DFT results

monoclinic Mg$_{2}$Si$_{2}$P$_{3}$Bi (C2, no. 5)
functional: PBEsol
m$_{h}$* (harmonic average over directions): 0.249 m0
G$_{VRH}$: 24.77 GPa
Young's modulus E in the Hill approximation: 65.36 GPa
VRH Poisson's ratio: 0.320
isotropic aggregate V$_{P}$: 5.045 km s⁻¹

tetragonal NbNO$_{5}$ (P4/nmm, no. 129)
functional: MS1
m$_{h}$* (harmonic average over directions): 2.263 m0

rhombohedral ordered Sc$_{0.5}$In$_{0.125}$Al$_{0.375}$N (R3m, no. 160)
functional: r²SCAN+D3(BJ)
m$_{h}$* (harmonic average over directions): 0.606 m0

monoclinic ordered In$_{0.625}$Ga$_{0.375}$P$_{0.5}$As$_{0.5}$ (Cm, no. 8)
functional: r2SCAN
m$_{h}$* (harmonic average over directions): 0.150 m0
mixing enthalpy with respect to Pmc21 In$_{2}$PAs and Pmc21 Ga$_{2}$PAs: 26.45 meV atom⁻¹

hexagonal Hf$_{2}$N$_{2}$Se (P6$_{3}$/mmc, no. 194)
functional: r2SCAN
m$_{h}$* (harmonic average over directions): 0.415 m0
total-energy difference E − E_P$\bar{3}$m1: -14.30 meV atom⁻¹

monoclinic SrTaH$_{7}$ (P2$_{1}$/m, no. 11), at a pressure of 6 GPa
functional: r2SCAN
m$_{h}$* (harmonic average over directions): 0.924 m0

monoclinic Rb$_{3}$TaTeSePo$_{2}$ (Cm, no. 8)
functional: rev-vdW-DF2
m$_{h}$* (harmonic average over directions): 0.722 m0

In3AlGaSb5 (Cm)
functional: r2SCAN
m$_{h}$* (harmonic average over directions): 0.068 m0
frequency of the highest optical mode at Γ in the computed cell: 302.2 1/cm
mixing enthalpy with respect to Cm In$_{3}$Ga$_{2}$Sb$_{5}$ and Cm In$_{3}$Al$_{2}$Sb$_{5}$: 0.442 meV atom⁻¹

monoclinic sodium hydrogen selenide (NaHSe) (P2$_{1}$/m, no. 11)
functional: rSCAN
remark: doubtful
m$_{h}$* (harmonic average over directions): 0.713 m0

trigonal Cd$_{3}$PbS$_{3}$Te (P3m1, no. 156)
functional: r2SCAN
m$_{h}$* (harmonic average over directions): 0.386 m0

orthorhombic ScPb$_{2}$TaO$_{6}$ (Amm2, no. 38)
functional: TASK
m$_{h}$* (harmonic average over directions): 0.687 m0

Li3VS3Se (R3m)
functional: SCAN
remark: doubtful
m$_{h}$* (harmonic average over directions): 1.874 m0

rhombohedral ordered AlP$_{0.125}$As$_{0.625}$Sb$_{0.25}$ (R3m, no. 160)
functional: r2SCAN
m$_{h}$* (harmonic average over directions): 0.296 m0

monoclinic KInP$_{2}$S$_{7}$ (C2, no. 5), at a pressure of 0.5 GPa
functional: HSE06
remark: doubtful
m$_{h}$* (harmonic average over directions): 1.283 m0

rhombohedral Ga$_{2}$Al$_{5}$P$_{4}$As$_{3}$ (R3m, no. 160)
functional: PBEsol
m$_{h}$* (harmonic average over directions): 0.267 m0
G$_{VRH}$: 44.30 GPa
Young's modulus E in the Hill approximation: 112.1 GPa
C$_{11}$: 147.2 GPa
C$_{12}$: 50.22 GPa

orthorhombic LaScAl$_{2}$O$_{6}$ (Imm2, no. 44), (001) in-plane biaxial strain of +0.8%
functional: r2SCAN
m$_{h}$* (harmonic average over directions): 1.174 m0
elastic strain energy: 1.420 meV atom⁻¹
⟨σ$_{∥}$⟩ (tension positive): 3.075 GPa